Within r2SCAN, tetragonal Cu2MgGeSe4 (I-42m) is found to have a heat capacity per unit mass at 300 K of 0.352 J/g·K.
cubic Ga4AsP3 (P-43m) was studied in r2SCAN, where its heat capacity per unit mass at 300 K equals 0.398 J/g·K.